Simulation summary

DFT (PBEsol) gives WGe2 in I4/mmm a unit cell volume (Z = 2) of 89.47 Å³. r2SCAN meta-GGA gives triclinic Mo4O15Pr2 in P-1, #2 a unit cell volume (42 atoms) of 654.8 Å³ and a volume per atom of 15.59 Å³. MEAM (force field) gives monoclinic FeNi in P2/m, #10 a unit cell volume (6 atoms) of 69.05 Å³ and a volume per atom of 11.51 Å³. DFT (PBEsol) predicts that tetragonal As2Cu2Sr in I4/mmm, #139 has a unit cell volume (10 atoms) of 184.0 Å³. r2SCAN+rVV10 gives trigonal HfMoSe3Te in P3m1, #156 a unit cell volume of 144.2 Å³, a number of formula units Z of 1 and a volume per atom of 24.03 Å³. HISS gives Hf2Zr4FeSn2 in Amm2 a unit cell volume (18 atoms) of 378.6 Å³. PET-OMat (a learned potential that was trained on PBE), at its own relaxed structure and not DFT's predicts that rhombohedral bismuth selenide has a unit cell volume (hexagonal axes) of 479.1 Å³ and a number of formula units Z of 3. HSE06 hybrid DFT predicts that tetragonal CsCuS3Sn in P4/mcc, #124 has a unit cell volume of 1550 Å³ and a number of atoms in the cell of 48.